Task: estimate the r2SCAN with HSE06 band edges result for a substitutional zirconium impurity at the scandium site in ScNbO4 (Pnc2, no. 30) (remark: further charges may be stable).
Answer: luminescence band width at room temperature for capture of a hole by the defect with charge 0 0.62 eV

Task: estimate the r2SCAN with HSE06 band edges result for a substitutional iron impurity at the hafnium site in Bi6HfO8(PO4)2 (C2, no. 5) (remark: further charges may be stable).
Answer: emission linewidth at room temperature for electron capture by the 0 charge state 0.71 eV

Task: estimate the r2SCAN with HSE06 band edges result for Pm on Mg's site in MgNb2O6 (Pbcn) (remark: further charges may be stable).
Answer: luminescence band width at room temperature for capture of a hole by the defect with charge 0 0.64 eV

Q: What does r2SCAN with HSE06 band edges give for a substitutional titanium impurity at the tantalum site in Ba3CdTa2O9 (P-3m1, no. 164)?
A: The emission linewidth at room temperature for electron capture by the 0 charge state is 0.75 eV.

Q: What does r2SCAN with HSE06 band edges give for F on O's site in Rb2In2(Te4O10)(TeO3)2 (P-1) (site 2i at 0.27 0.89 0.15) (remark: further charges may be stable)?
A: The luminescence band width at room temperature for capture of a hole by the defect with charge -1 is 0.60 eV.

Task: estimate the r2SCAN with HSE06 band edges result for an antimony monovacancy in MgTa2Ir3Sb3 (Cc, no. 9) (on the 4a site, fractional coordinates 0.24, 0.08, 0.76) (remark: further charges may be stable).
Answer: luminescence band width at room temperature for capture of a hole by the defect with charge -2 0.18 eV

Q: What does r2SCAN with HSE06 band edges give for a substitutional magnesium impurity at the lutetium site in M'-LuTaO4 (remark: further charges may be stable)?
A: The emission linewidth at room temperature for electron capture by the 0 charge state is 0.75 eV.

Q: What does r2SCAN with HSE06 band edges give for a substitutional carbon impurity at the phosphorus site in Na3BP2 (P21/c, no. 14) (Wyckoff position 4e at (0.45, 0.06, 0.73)) (remark: further charges may be stable)?
A: The emission linewidth at room temperature for electron capture by the 0 charge state is 0.41 eV.

Q: What does r2SCAN with HSE06 band edges give for a substitutional chlorine impurity at the fluorine site in θ-AlF3 (on the 8j site with fractional coordinates 0.12, 0.12, 0.09)?
A: The emission linewidth at room temperature for electron capture by the +1 charge state is 0.83 eV.

Q: What does r2SCAN+rVV10 with HSE06 band edges give for a substitutional chromium impurity at the magnesium site in Ba2MgBiSb (Cmc21, no. 36)?
A: The emission linewidth at room temperature for electron capture by the 0 charge state is 0.23 eV.

Task: estimate the r2SCAN with HSE06 band edges result for N on O's site in KCa4(BO3)3 (Ama2) (site 8c at 0.03 0.4 0.29).
Answer: emission linewidth at room temperature for electron capture by the 0 charge state 0.78 eV

Q: What does r2SCAN with HSE06 band edges give for a sodium-on-erbium antisite in NaErS2 (R-3m, no. 166)?
A: The emission linewidth at room temperature for electron capture by the -1 charge state is 0.39 eV.